Simulation summary

Bi5O7(NO3) (P21/c); r2SCAN; ⟨V_Bader⟩(Bi) 21.7 Å3; ⟨V_Bader⟩(N) 6.0 Å3; ⟨V_Bader⟩(O) 15.1 Å3
strontium diiodide (Pnma, orthorhombic); r²SCAN+rVV10; ⟨V_Bader⟩(Sr) 20.7 Å3; ⟨V_Bader⟩(I) 52.0 Å3
Ba8Ni2Au (C2/m, monoclinic); r2SCAN; ⟨V_Bader⟩(Ba) 49.7 Å3; ⟨V_Bader⟩(Ni) 41.3 Å3; ⟨V_Bader⟩(Au) 54.5 Å3
Na2RhO2F (P-3m1); r2SCAN; ⟨V_Bader⟩(Na) 7.5 Å3; ⟨V_Bader⟩(Rh) 12.5 Å3; ⟨V_Bader⟩(O) 11.6 Å3; ⟨V_Bader⟩(F) 15.6 Å3